Simulation summary

UCoP2 in P4/nmm by r²SCAN → energy above the convex hull 75 meV per atom, crystal binding energy relative to isolated atoms 5.12 eV/atom, DOS(EF) 0.60 per eV per atom, γ_band 5.64 mJ/(mol K²), calculated density 9.26 g cm⁻³, ΔHf (incl. SOC) -0.887 eV/atom